Simulation summary

According to DFT (r2SCAN), tetragonal Be2SiO4 (I-4) has a volume of the conventional unit cell (Z = 2) of 119.1 Å³.
According to PBE+D3(BJ), trigonal TaMoS4 (P-3m1) has a volume of the conventional unit cell of 216.6 Å³, a number of formula units Z of 2 and a volume per atom of 18.05 Å³.
According to MACE-MPA-0 (machine-learned potential), orthorhombic Co3Au3Al2 (Fmmm) has a volume of the conventional unit cell of 457.6 Å³ and a number of atoms in the cell of 32.
According to MS2, monoclinic Ga2AlAsSe2S (Cm) has a volume of the conventional unit cell of 338.3 Å³, a number of formula units Z of 2 and a volume per atom of 24.17 Å³.